DFT results

r2SCAN+D3(BJ)-ATM run on Sn2Hg3Rb2S8 in P-1 finished: hole mass (harmonic mean over directions) = 1.287 m_e
r2SCAN run on Be3MgTe4 in P-43m finished: hole mass (harmonic mean over directions) = 0.352 m_e, shear modulus (Hill average) = 28.73 GPa, Young's modulus (Hill average) = 73.01 GPa, elastic constant C11 = 81.40 GPa, elastic constant C12 = 38.83 GPa
PBEsol+U run on Cu2CdSiSe3Te in Cm finished: hole mass (harmonic mean over directions) = 0.255 m_e
SOGGA run on NbScCaBaO6 in R3 finished: hole mass (harmonic mean over directions) = 3.276 m_e